First-principles data

GeIrZr [#189] was studied in r2SCAN, where its elastic constant (C11) equals 357 GPa, its elastic constant (C12) equals 144 GPa, its elastic constant (C13) equals 135 GPa, its elastic constant (C33) equals 328 GPa and its elastic constant (C44) equals 98.7 GPa.
Rb4ZnCdPbSn [Cm] was studied in HSE06, where its density equals 4.159 g/cm³, its mean distance to the nearest neighbour equals 3.295 Å, its lattice constant a equals 8.672 Å, its lattice constant b equals 11.54 Å, its lattice constant c equals 6.751 Å and its β of the conventional cell equals 90.94 °.
Within MACE-MPA-0 (machine-learned potential), MoN<sub>3</sub>TiZr [#107] is found to have a lowest optical phonon at the zone centre (negative if imaginary) of 100.7 cm⁻¹.
Within r2SCAN shifted to the HSE06 gap, BiAu3O6 [C2/m] is found to have a theoretical onset above band gap of 0.47 eV, an onset of direct absorption at 10 per μm of 2.66 eV, a direct absorption at 589 nm of 4.3 per μm and an efficiency of an ideal solar cell 0.5 μm thick by direct absorption of 17.8 %.
Cl<sub>8</sub>Na<sub>2</sub>RuTl [#10] was studied in HSE06, where its theoretical least direct gap equals 1.89 eV.
LaScIn2O6 [R-3] (-0.8% uniaxial strain along [11-20]) was studied in PBEsol, where its lowest optical phonon at the zone centre (negative if imaginary) equals 104.2 cm⁻¹, its mean electronic relative permittivity equals 4.250 and its long-wavelength refractive index (mean over directions) equals 2.062.
Within PBEsol, AgPdY<sub>2</sub> [#123] ((110) biaxial strain, ε = -2%) (remark: without LO-TO splitting) is found to have a highest zone-center phonon of 183 cm⁻¹.
BiCsNa<sub>2</sub> [#225] (at the lattice parameters of CsNa<sub>2</sub>Sb) was studied in PBE0-1/3, where its theoretical band gap equals 1.7 eV.